Simulation summary

At the r²SCAN level, LaIrAl4Si2 in P4/mmm shows a net moment per formula unit of 0.00 μB.
According to r²SCAN, L12 ScIr$_{3}$ has a net moment per formula unit of 0.00 μB.
According to TM, YbCoNiSi$_{2}$ in F222 (remark: 4f moments left out) has a net moment per formula unit of 0.45 μB.
According to r²SCAN, HfRe$_{2}$B$_{2}$C in P4/mmm has a net moment per formula unit of 0.00 μB.
According to r²SCAN, NaMn$_{2}$P$_{2}$ in P-3m1 has a net moment per formula unit of 0.00 μB.
At the r2SCAN+U+rVV10 level, CoCrCl$_{6}$ in C2 shows a net moment per formula unit of 3.00 μB.
At the r2SCAN+rVV10 level, Cu$_{2}$AgP$_{2}$ in P-1 shows a net moment per formula unit of 0.00 μB.
At the r²SCAN level, Lu$_{2}$Be$_{2}$CoAlO$_{8}$ in P2$_{1}$/c shows a net moment per formula unit of 0.00 μB.